Fe14CoGe (Cmmm); r2SCAN; elastic modulus c11: 216 GPa; elastic modulus c12: 160 GPa; elastic modulus c13: 138 GPa; elastic modulus c22: 298 GPa; elastic modulus c23: 71.2 GPa; elastic modulus c33: 320 GPa
Sr2ZnAl3 (Cm); HSE03; density of states N(E) averaged over approximately E_F ± 0.2 eV: 0.351 states/eV per atom
K2PbBr4 (Cmmm); r²SCAN+rVV10 shifted to the HSE06 gap; real part of the refractive index for E ∥ a at 589 nm: 1.82; refractive index n along [010] at λ = 589 nm: 1.85; refractive index for 589 nm light polarised parallel to the c-axis: 1.88
IrBaTeO6 (P312); r2SCAN; saturation magnetic polarisation J_s: 0.083 T